Computed values

| formula | space group | case | theory | remark | result |
|---|---|---|---|---|---|
| orthorhombic NaPdIn4 | Pmma | - | a learned potential, Reuss's bound at 300 K, on a structure that the potential relaxed and DFT didn't | - | Reuss bulk modulus at room temperature from a machine-learning interatomic potential 46.7 GPa |
| Li2HgGeTe4 | I-4 | - | r²SCAN+rVV10 | - | total magnetic moment per atom 0.00 Bohr magnetons per atom |
| Ruddlesden-Popper Ba2SnO4 | I4/mmm | -0.8% uniaxial strain along [001] | HSE06@PBE | - | calculated electronic band gap 4.43 eV |
| monoclinic Rb9Cr2P4H5 | C2/m | - | r²SCAN+rVV10 | - | ΔEf -0.35 eV per atom |
| GdRh2S | P4mm | - | DFT-r2SCAN | - | calculated electronic band gap 0.00 eV |
| monoclinic In3GaSe4 | Cm | 2D slab, 1 layer | MACE-MPA-0+D3(BJ) (machine-learned potential) | - | cleavage energy Ecl 0.27 J m⁻² |
| cubic InAl3Sb4 | P-43m | - | WC | - | atomic volume 30.9 Å3/atom |
| tetragonal Ba2InO3Cl | P4/nmm | - | DFT-r2SCAN | - | atomic volume 19.3 Å3/atom |
| cubic Pt3Au | Pm-3m | - | DFT-PBE | - | DOS within ~0.4 eV of EF 1.103 states/eV per atom |
| rock-salt lithium chloride | Fm-3m | - | DFT (LDA) | doubtful | effective mass of electrons 0.42 m₀ |
| cubic rubidium hexafluoronickelate(IV) (Rb2NiF6) | Fm-3m | - | DFT-PBEsol | - | lowest zone-centre optic mode frequency (negative when imaginary) 79.37 cm^-1 |
| cubic Ni3Ga7 | Im-3m | - | DFT-PBE | - | G 46 GPa; modulus of elasticity 119 GPa |